Rb4RuO5 (No. 5); r2SCAN meta-GGA; mean atomic volume: 20 Å^3/atom